Simulation summary

When Ba2ZnSb (Amm2) is calculated with r2SCAN+rVV10, the magnetisation is 0.053 T and the spin polarisation at Fermi level is 18 %. When AgBr$_{6}$Mn$_{2}$ (P$\bar{3}$1m, #162) is calculated with r2SCAN+U+rVV10, the magnetisation is 0.45 T and the spin polarisation at Fermi level is 100 %. We ran r²SCAN on Au$_{2}$GaLa$_{5}$ (I4/mcm, #140) and found that its magnetisation is 0.047 T and its spin polarisation at Fermi level is 8 %. When Br$_{6}$CaPuTl (P$\bar{3}$1c, #163) is calculated with r2SCAN+rVV10, the magnetisation is 0.18 T. We ran r2SCAN+rVV10 on K$_{3}$Se$_{6}$TlU$_{2}$ (C2/m, #12) and found that its magnetisation is 0.13 T. We ran r²SCAN on Ca6AgSi2 (Immm) and found that its magnetisation is 0.019 T and its spin polarisation at Fermi level is 48 %. We ran r²SCAN on FeRu$_{4}$Ta$_{5}$ (P4/mmm, #123) and found that its magnetisation is 0.094 T and its spin polarisation at Fermi level is 42 %. We ran r2SCAN+rVV10 on BrCl$_{8}$Np$_{2}$ (C2/m, #12) and found that its magnetisation is 0.16 T and its spin polarisation at Fermi level is 100 %. When InOTiZr$_{2}$ (P4/mmm, #123) is calculated with r²SCAN, the magnetisation is 0.14 T and the spin polarisation at Fermi level is 25 %. We ran r²SCAN on CaNa$_{2}$NpO$_{4}$ (P2/m, #10) and found that its magnetisation is 0.31 T. When FeNi$_{5}$Pd$_{2}$ (I4/mmm, #139) is calculated with r²SCAN, the magnetisation is 0.88 T and the spin polarisation at Fermi level is -53 %. We ran r²SCAN on C$_{3}$Ce$_{2}$Ni$_{5}$ (P4/mbm, #127) and found that its magnetisation is 0.15 T and its spin polarisation at Fermi level is 65 %. When IrLiO$_{6}$Pb$_{2}$ (R3, #146) is calculated with r²SCAN, the magnetisation is 0.051 T and the spin polarisation at Fermi level is -53 %. When Bi$_{4}$Ir$_{6}$O$_{19}$ (I23, #197) is calculated with r²SCAN, the magnetisation is 0.053 T and the spin polarisation at Fermi level is -9 %. When In$_{3}$Pd$_{2}$Ti$_{3}$ (P$\bar{6}$2m, #189) is calculated with r²SCAN, the magnetisation is 0.049 T and the spin polarisation at Fermi level is 10 %. When IrMn$_{3}$ (P4/mmm, #123) is calculated with r²SCAN, the magnetisation is 0.91 T and the spin polarisation at Fermi level is 4 %.